rhombohedral diindium trioxide
functional: LDA
unit cell volume (hexagonal axes, Z = 6): 376.9 Å³